Calculated properties

Crystal & Space group & System & Functional & Remark & Result \\
\hline
GaAl₂SbAs₂ & Imm2, #44 & - & PET-OMAD-S (machine-learned potential) & - & lowest zone-centre optic mode frequency (negative when imaginary) 69.62 cm⁻¹; mean coefficient of linear thermal expansion at T = 300 K 4.758 ppm/K; mean Gruneisen parameter ⟨γ⟩ (300 K) 0.560; C_p at 300 K 136.92 J/(mol K); entropy at 298.15 K 189.90 J/(mol K) \\
Y3Pd4Ge6 & P21/m & - & r2SCAN & - & hull distance 33 meV per atom; E_coh 4.79 eV atom⁻¹; density of states at the Fermi energy 0.34 per eV per atom; bare linear specific-heat coefficient γ_b 10.5 mJ/(mol K²); mass per unit volume 7.60 g/cc \\
Sr6NiRh & C2/m & - & r2SCAN+rVV10 & - & hull distance 75 meV per atom; E_coh 2.84 eV atom⁻¹; density of states at the Fermi energy 0.55 per eV per atom; bare linear specific-heat coefficient γ_b 10.40 mJ/(mol K²); mass per unit volume 3.51 g/cc \\
SrIrGe₂ & Cmcm, #63 & - & r2SCAN & - & hull distance 63 meV per atom; E_coh 4.77 eV atom⁻¹; density of states at the Fermi energy 0.40 per eV per atom; bare linear specific-heat coefficient γ_b 3.76 mJ/(mol K²); mass per unit volume 8.36 g/cc; formation enthalpy with spin-orbit coupling -0.596 eV atom⁻¹ \\
Nb₂Fe₃Co & P6₃/mmc, #194 & - & PBEsol+DMFT & - & γ_el 36.222 mJ/(mol K²) \\
La₂InSn₂ & P4/mbm, #127 & - & r2SCAN & - & hull distance 51 meV per atom; E_coh 4.15 eV atom⁻¹; density of states at the Fermi energy 0.55 per eV per atom; bare linear specific-heat coefficient γ_b 6.50 mJ/(mol K²); mass per unit volume 6.85 g/cc; formation enthalpy with spin-orbit coupling -0.797 eV atom⁻¹ \\
Sr3AuIn3 & C2/m & - & r2SCAN & - & hull distance 54 meV per atom; E_coh 2.89 eV atom⁻¹; density of states at the Fermi energy 0.62 per eV per atom; bare linear specific-heat coefficient γ_b 10.29 mJ/(mol K²); mass per unit volume 5.99 g/cc; formation enthalpy with spin-orbit coupling -0.616 eV atom⁻¹ \\
glassy C-Si-H (38 at.% Si and 9 at.% H, balance C, 2.538 g/cm3) & - & - & r2SCAN+rVV10 & a learned potential made the glass & phonon entropy S_ph (T = 300 K) 1.121 k_B per atom; E_ZPE 124 meV per atom \\
Zr3Ag2PdAl3 & P-62m & on the lattice of Zr3Rh2PdAl3 & PBEsol+DMFT & - & γ_el 9.783 mJ/(mol K²) \\
AsB₃O₆ & C2, #5 & - & r2SCAN & - & lowest zone-centre optic mode frequency (negative when imaginary) 111.8 cm⁻¹; mean coefficient of linear thermal expansion at T = 300 K 8.310 ppm/K; mean Gruneisen parameter ⟨γ⟩ (300 K) 0.472; C_p at 300 K 138.3 J/(mol K); entropy at 298.15 K 131.7 J/(mol K) \\
CuAuTe & C2/m & - & r2SCAN+rVV10 & - & hull distance 95 meV per atom; E_coh 3.46 eV atom⁻¹; density of states at the Fermi energy 0.18 per eV per atom; bare linear specific-heat coefficient γ_b 1.26 mJ/(mol K²); mass per unit volume 10.03 g/cc; formation enthalpy with spin-orbit coupling 0.023 eV atom⁻¹ \\
Hf₆VSb₂ & P6̄2m, #189 & sheared by +5.4% between the [11̄00] and [0001] axes & PBEsol+DMFT & - & γ_el 19.143 mJ/(mol K²) \\
Hf4C3S & P63/mmc & - & r2SCAN & - & hull distance 14 meV per atom; E_coh 7.68 eV atom⁻¹; density of states at the Fermi energy 0.22 per eV per atom; bare linear specific-heat coefficient γ_b 4.24 mJ/(mol K²); mass per unit volume 11.85 g/cc; formation enthalpy with spin-orbit coupling -1.278 eV atom⁻¹ \\
Sc₂Mn₃Co & Cmcm, #63 & - & r2SCAN & - & hull distance 33 meV per atom; E_coh 3.90 eV atom⁻¹; density of states at the Fermi energy 0.65 per eV per atom; bare linear specific-heat coefficient γ_b 9.18 mJ/(mol K²); mass per unit volume 5.54 g/cc \\
La2AgAl2 & C2/m & - & r2SCAN & - & hull distance 47 meV per atom; E_coh 3.99 eV atom⁻¹; density of states at the Fermi energy 0.74 per eV per atom; bare linear specific-heat coefficient γ_b 8.75 mJ/(mol K²); mass per unit volume 5.57 g/cc \\
Hf₃Al₃C₅ & P6₃/mmc, #194 & - & r2SCAN & - & hull distance 0.0 meV per atom; E_coh 6.89 eV atom⁻¹; density of states at the Fermi energy 0.07 per eV per atom; bare linear specific-heat coefficient γ_b 2.0 mJ/(mol K²); mass per unit volume 8.60 g/cc; formation enthalpy with spin-orbit coupling -0.712 eV atom⁻¹ \\